Computed values

When CmZrO4 [R-3m] is calculated with r2SCAN meta-GGA, the total magnetic moment is 0.00 μB per formula unit.
We ran r2SCAN+rVV10 on CmTe2 [P4/nmm] and found that its total magnetic moment is 0.00 μB per formula unit.